Task: estimate the r2SCAN+rVV10 result for the (001) surface of Cs5ReO6 [C2/m].
Answer: surface energy 0.5 J/m²